First-principles data

| crystal | symmetry | system | functional | result |
|---|---|---|---|---|
| U2Np3O10 | P-1 | - | r2SCAN+U | effective density of states for holes at T = 300 K 2.5e+20 per cm³; separation of the two highest valence bands in the VBM spin channel 0.01 eV; energy distance to the opposite-spin VBM 2.54 eV |
| Pt2TiGa | Pmmn | - | r2SCAN | reflectance dip wavelength 530 nm; dip reflectance 48 % |
| BiCoSeO6 | P-31c, #163 | - | HSE06 | calculated band gap 3.05 eV |
| Ru2CoNiAl4(100) surface | I4/mmm, #139 | 4.2 Å slab | r2SCAN | γ_surf 2.39 J m⁻² |
| Al4Ge | I4/m | - | mBEEF | DOS near EF (about ±0.2 eV) 0.376 states/eV per atom |
| Sr2MgAu3Ga4 | P-4m2 | - | r2SCAN | mean atoms-in-molecules (AIM) basin volume for Sr 19.2 Å^3; mean atoms-in-molecules (AIM) basin volume for Mg 7.4 Å^3; mean atoms-in-molecules (AIM) basin volume for Au 29.2 Å^3; mean atoms-in-molecules (AIM) basin volume for Ga 20.8 Å^3 |
| TlSrPuCl6 | P-31c, #163 | - | r2SCAN+rVV10 | saturation magnetization 0.19 T |
| chalcopyrite CdSnP2 | - | Sb atom occupying a Sn lattice site (Sb_Sn), in the growth limit that most favours this defect | r2SCAN+rVV10 with HSE06 band edges | formation energy with the Fermi level at midgap 0.87 eV |
| Ca2Zn | I4/mcm, #140 | - | r2SCAN | 400–700 nm absorption cross section per volume of a sphere in water in the small-particle limit 72 μm²/μm³; 700–1350 nm absorption cross section per volume of a sphere in water in the small-particle limit 3.8 μm²/μm³ |
| RbNaAt2 | R-3m, #166 | - | r2SCAN+rVV10 shifted to the HSE06 gap | refractive index extrapolated to infinite wavelength 1.88; ion-clamped dielectric constant 3.54; refractive index n (λ = 589 nm) 1.95; zero-frequency electronic birefringence Δn(0) 0.008; birefringence Δn at 589 nm 0.009; constringence 18 |
| Ba2SrMoO6 | Fm-3m, #225 | - | r2SCAN | splitting of the top two valence bands 0.00 eV |
| BaSrMgWO6 | F-43m | - | r2SCAN | Vzz at the Ba nucleus 0.00 ×10²¹ V/m²; Vzz at the Sr nucleus 0.00 ×10²¹ V/m²; Vzz at the Mg nucleus 0.00 ×10²¹ V/m²; Vzz at the W nucleus 0.00 ×10²¹ V/m²; Vzz at the O nucleus 0.96 ×10²¹ V/m²; EFG asymmetry parameter η at the O site 0.94 |